Computed values

1. AlTiZr (P6$_3$/mmc, no. 194): r2SCAN meta-GGA F adsorption energy (r2SCAN) -2.866 eV